{"compound": "Nowotny–Juza LiMgAs", "system": "free holes", "method": "HSE06 + SOC", "(PF/τ)_max (300 K) [×10¹⁰ W/(m K² s)]": 10, "(PF/τ)_max (600 K) [×10¹⁰ W/(m K² s)]": 37, "(PF/τ)_max (900 K) [×10¹⁰ W/(m K² s)]": 73}
{"compound": "melilite-type Ba₂MgGe₂O₇", "system": "electrons in the conduction band", "method": "r2SCAN + SOC", "(PF/τ)_max (300 K) [×10¹⁰ W/(m K² s)]": 2.7, "(PF/τ)_max (600 K) [×10¹⁰ W/(m K² s)]": 7.4, "(PF/τ)_max (900 K) [×10¹⁰ W/(m K² s)]": 13}
{"compound": "MgSiF6", "space_group": "R-3", "system": "electrons", "method": "HSE06 + SOC", "(PF/τ)_max (300 K) [×10¹⁰ W/(m K² s)]": 3.1, "(PF/τ)_max (600 K) [×10¹⁰ W/(m K² s)]": 8.8, "(PF/τ)_max (900 K) [×10¹⁰ W/(m K² s)]": 16}
{"compound": "F1 Lu1 O3 Se1", "space_group": "P2₁/m", "system": "electrons in the conduction band", "method": "r2SCAN + SOC", "(PF/τ)_max (300 K) [×10¹⁰ W/(m K² s)]": 6.2, "(PF/τ)_max (600 K) [×10¹⁰ W/(m K² s)]": 16, "(PF/τ)_max (900 K) [×10¹⁰ W/(m K² s)]": 26}
{"compound": "Bi3O4F", "space_group": "P2/c", "system": "electrons", "method": "r2SCAN + SOC", "(PF/τ)_max (300 K) [×10¹⁰ W/(m K² s)]": 6.2, "(PF/τ)_max (600 K) [×10¹⁰ W/(m K² s)]": 15, "(PF/τ)_max (900 K) [×10¹⁰ W/(m K² s)]": 23}
{"compound": "In1 S2 Sc1", "space_group": "R3̄m", "system": "electrons in the conduction band", "method": "r2SCAN + SOC", "remark": "The undoped crystal's own electrons and holes change the coefficient by 10 μV/K or more up to 10¹⁸ per cm³ at 600 K and up to 10¹⁹ at 900 K, and the second set's often at heavier doping and lower temperature too. Those values, of which some even have their sign reversed, hang on the gap, and on giving electrons and holes the same relaxation time. r2SCAN usually makes a gap too narrow. HSE06 gives these bands a gap of 0.82 eV", "(PF/τ)_max (600 K) [×10¹⁰ W/(m K² s)]": 41, "(PF/τ)_max (900 K) [×10¹⁰ W/(m K² s)]": 71}
{"compound": "Ag2 Mg1 Se4 Si1", "space_group": "I4̄2m", "system": "free holes", "method": "r2SCAN + SOC", "(PF/τ)_max (300 K) [×10¹⁰ W/(m K² s)]": 15, "(PF/τ)_max (600 K) [×10¹⁰ W/(m K² s)]": 33, "(PF/τ)_max (900 K) [×10¹⁰ W/(m K² s)]": 44}
{"compound": "F1 Sb1 Se2 Sr1", "space_group": "P4/nmm", "system": "electrons in the conduction band", "method": "r2SCAN + SOC", "remark": "The undoped crystal's own electrons and holes change the coefficient by 10 μV/K or more up to 10¹⁹ per cm³ at 300 K, up to 10²⁰ at 600 K and up to 10²⁰ at 900 K, and the second set's often at heavier doping and lower temperature too. Those values, of which some even have their sign reversed, hang on the gap, and on giving electrons and holes the same relaxation time. r2SCAN usually makes a gap too narrow. HSE06 gives these bands a gap of 0.06 eV", "(PF/τ)_max (300 K) [×10¹⁰ W/(m K² s)]": 39, "(PF/τ)_max (600 K) [×10¹⁰ W/(m K² s)]": 130, "(PF/τ)_max (900 K) [×10¹⁰ W/(m K² s)]": 220}